Computed values

Compound & Symmetry & System & Method & Remark & Result \\
\hline
AgAlSiSe$_{4}$ & I$\bar{4}$ & +1% uniaxial strain along [001] & DFT (PBEsol) & - & E(ε) − E(0) 0.224 meV/atom; axial stress under uniaxial loading (tensile positive) 0.307 GPa \\
In$_{3}$PAsSb & Pm & -1.2% uniaxial strain along [100] & r2SCAN meta-GGA & - & E(ε) − E(0) 0.956 meV/atom; axial stress under uniaxial loading (tensile positive) -0.860 GPa \\
CsBrF$_{2}$ & Pnnm & +1% biaxial strain in the (010) plane & DFT (PBEsol) & - & E(ε) − E(0) 0.260 meV/atom; average in-plane normal stress (+ tensile, − compressive) 0.152 GPa \\
Sc2Ni9Ga & P4/mmm & +1.2% biaxial strain in the (001) plane & DFT-LDA & doubtful & E(ε) − E(0) 1.972 meV/atom; average in-plane normal stress (+ tensile, − compressive) 2.114 GPa \\
InGa$_{4}$As$_{2}$Sb$_{3}$ & R3m & +0.75% uniaxial strain along [0001] & HSE06 hybrid DFT & - & E(ε) − E(0) 0.524 meV/atom; axial stress under uniaxial loading (tensile positive) 0.803 GPa \\
NaScBi$_{2}$O$_{6}$ & R3 & -3% biaxial strain in the (0001) plane & DFT (PBEsol) & - & E(ε) − E(0) 17.09 meV/atom; average in-plane normal stress (+ tensile, − compressive) -6.566 GPa \\
KNa$_{2}$ZnH$_{5}$ & Immm & -0.5% biaxial strain in the (001) plane & WC & - & E(ε) − E(0) 0.145 meV/atom; average in-plane normal stress (+ tensile, − compressive) -0.363 GPa \\
MgCd$_{4}$O$_{5}$ & I4/m & -2% uniaxial strain along [100] & MACE-MPA-0 (machine-learned potential) & - & E(ε) − E(0) 2.043 meV/atom; axial stress under uniaxial loading (tensile positive) -2.602 GPa \\
Mg2Zn3S2Se3 & Imm2 & +1% biaxial strain in the (010) plane & PET-OMat-S (machine-learned potential) & - & E(ε) − E(0) 1.512 meV/atom; average in-plane normal stress (+ tensile, − compressive) 1.021 GPa \\
LiSO$_{3}$F & C2/m & -0.75% biaxial strain in the (001) plane & r²SCAN+D3(BJ) & - & E(ε) − E(0) 0.262 meV/atom; average in-plane normal stress (+ tensile, − compressive) -0.448 GPa \\
Mg$_{4}$ZnO$_{5}$ & I4/mmm & +2.4% biaxial strain in the (001) plane & r2SCAN meta-GGA & - & E(ε) − E(0) 9.851 meV/atom; average in-plane normal stress (+ tensile, − compressive) 6.867 GPa \\
Li$_{3}$N & Pm$\bar{3}$m & +2% uniaxial strain along [001] & DFT (PBEsol) & - & E(ε) − E(0) 1.878 meV/atom; axial stress under uniaxial loading (tensile positive) 2.081 GPa \\
NbMoRuCo & F$\bar{4}$3m & +1.2% uniaxial strain along [111] & SevenNet-0 (machine-learned potential) & - & E(ε) − E(0) 1.036 meV/atom; axial stress under uniaxial loading (tensile positive) 1.897 GPa \\
Hg$_{2}$GeTe$_{4}$ & I$\bar{4}$ & -2% biaxial strain in the (100) plane & r2SCAN meta-GGA & - & E(ε) − E(0) 3.341 meV/atom; average in-plane normal stress (+ tensile, − compressive) -0.786 GPa \\
AgHg2GaTe4 & I-42m & -2.25% biaxial strain in the (001) plane, other dimensions held & PET-OMat-S (machine-learned potential) & - & E(ε) − E(0) 8.821 meV/atom; average in-plane normal stress (+ tensile, − compressive) -1.951 GPa \\
Ga$_{2}$AlBP$_{4}$ & R3m & -1.5% biaxial strain in the (11-20) plane & PET-OMat-S (machine-learned potential) & - & E(ε) − E(0) 5.282 meV/atom; average in-plane normal stress (+ tensile, − compressive) -3.063 GPa \\
gamma′-Ni$_{3}$Al & Pm$\bar{3}$m & -0.8% biaxial strain in the (001) plane & MACE-MPA-0 (machine-learned potential) & - & E(ε) − E(0) 0.718 meV/atom; average in-plane normal stress (+ tensile, − compressive) -1.323 GPa \\
fluorite-type SrCl$_{2}$ & - & -4.5% biaxial strain in the (001) plane, other dimensions held & DFT (PBEsol) & - & E(ε) − E(0) 38.21 meV/atom; average in-plane normal stress (+ tensile, − compressive) -5.277 GPa \\
SrLaAgSe$_{3}$ & C2/m & -1.5% biaxial strain in the (010) plane & PET-OMAD-S (machine-learned potential) & - & E(ε) − E(0) 2.000 meV/atom; average in-plane normal stress (+ tensile, − compressive) -0.832 GPa \\
baddeleyite-type NbNO & P2$_{1}$/c & +1.5% biaxial strain in the (010) plane & DFT (PBEsol) & - & E(ε) − E(0) 6.748 meV/atom; average in-plane normal stress (+ tensile, − compressive) 6.727 GPa \\
ScInGaN3 & P3m1 & +1.5% uniaxial strain along [0001], other dimensions held & r2SCAN meta-GGA & - & E(ε) − E(0) 3.081 meV/atom; axial stress under uniaxial loading (tensile positive) 6.185 GPa \\
ZrRuFeSn & F$\bar{4}$3m & +1.6% uniaxial strain along [110] & r²SCAN+rVV10 & - & E(ε) − E(0) 3.528 meV/atom; axial stress under uniaxial loading (tensile positive) 4.460 GPa \\
Pd2CuIn & P4/mmm & +1% biaxial strain in the (110) plane & PET-OMat-S (machine-learned potential) & - & E(ε) − E(0) 2.048 meV/atom; average in-plane normal stress (+ tensile, − compressive) 2.074 GPa \\
rhombohedral BaTiO3 & R3m & +2% biaxial strain in the (10-10) plane & DFT (PBEsol) & - & E(ε) − E(0) 6.159 meV/atom; average in-plane normal stress (+ tensile, − compressive) 3.997 GPa \\